Computed values

Calculations on Ti2PtNiSi2 in R3m with mBEEF yield a unit cell volume (hexagonal axes, Z = 3) of 275.5 Å³. Calculations on As2 Ga1 In4 Sb3 in #8 with DFT-PBEsol yield a volume of the conventional unit cell of 614.9 Å³ and a number of formula units Z of 2. With DFT-r2SCAN, we obtain for Ca2 Fe1 Ir2 in #71 a unit cell volume (10 atoms) of 201.4 Å³. With OFR2, we obtain for NaLi5H4At2 in C222 a cell volume of 367.8 Å³ and a number of formula units Z of 2. With PBE+U, we obtain for Cd2 Ni1 O8 Ta2 in #15 a cell volume V of 653.1 Å³ and a number of atoms in the cell of 52. Calculations on Fe5Pd2PtNi2 in P4mm with PET-OMat-S (machine-learned potential) yield a volume of the unit cell (10 atoms) of 125.6 Å³. Calculations on Ac1 Li1 O5 Pu1 in #15 with r2SCAN+U yield a unit-cell volume of 497.3 Å³, a number of formula units Z of 4 and a volume per atom of 15.54 Å³. With DFT-PBEsol, we obtain for K2CaTiSe4 in P2/m a volume of the unit cell of 208.3 Å³ and a number of atoms in the cell of 8. With r2SCAN+rVV10, we obtain for Bi30MoSbSe40S8 in P1 a conventional cell volume (80 atoms) of 2365 Å³. With DFT-r2SCAN, we obtain for Sc1 Zn3 in #194 a cell volume V of 128.6 Å³ and a number of formula units Z of 2. With rev-vdW-DF2, we obtain for Cu1 Hf1 in #63 a unit-cell volume of 134.1 Å³ and a number of formula units Z of 4. Calculations on Al3 Sr1 in #194 with DFT-r2SCAN yield a unit cell volume (Z = 6) of 527.3 Å³.